DFT results

Formula; Space group; Functional; Result
Ca2Cu4GaSi3; P4mm, no. 99; r2SCAN; "G-modulus 50.2 GPa; Young's modulus E 128 GPa; ν 0.27; crystal density 4.94 g/cm³; modulus of hydrostatic compression 94.3 GPa; universal anisotropy index A^U 0.22"
LiPtAl2; Fm-3m, no. 225; PBEsol; theoretical band-gap energy 0.0 eV